We ran DFT-LDA on InAlB2N4 (No. 121) and found that its unit cell volume is 139.9 Å³, its number of formula units Z is 2 and its volume per atom is 8.747 Å³.
When WNb4C5 (No. 166) is calculated with GGA-PBE, the cell volume (hexagonal axes, Z = 3) is 332.9 Å³ and the volume per atom is 11.10 Å³.
We ran GGA-PBEsol on GeSb2Te4 (No. 119) and found that its volume of the conventional unit cell is 446.7 Å³ and its number of atoms in the cell is 14.
We ran GGA-PBEsol on BaSrPtSi (No. 160) and found that its unit cell volume (hexagonal axes, 12 atoms) is 402.7 Å³.
We ran r²SCAN on BaZnTi2N4 (No. 152) and found that its unit cell volume is 346.3 Å³ and its number of atoms in the cell is 24.
When rhombohedral double perovskite Ba2BiTaO6 is calculated with GGA-PBE, the volume of the unit cell (hexagonal axes, Z = 3) is 483.8 Å³.
We ran LAK on Y2ZrIr3 (P4/mmm) and found that its unit cell volume (6 atoms) is 119.9 Å³ and its volume per atom is 19.98 Å³.
When InSb is calculated with GGA-PBE, the cell volume V (8 atoms) is 295.2 Å³ and the volume per atom is 36.90 Å³.